DFT results

Within r²SCAN+U, AuCrO4 (P2_1/m) is found to have a unit cell volume of 174.8 Å³ and a number of atoms in the cell of 12. Within PBEsol, beta-strontium dibromide (Fm-3m) is found to have a unit cell volume (12 atoms) of 390.9 Å³ and a volume per atom of 32.58 Å³. Sn2W2S3Se5 (P3m1) was studied in rev-vdW-DF2, where its unit cell volume equals 266.6 Å³ and its number of atoms in the cell equals 12. Within PBEsol, SrCaMn8As4 (P2/m) (remark: doubtful) is found to have a unit cell volume of 214.6 Å³, a number of formula units Z of 1 and a volume per atom of 15.33 Å³.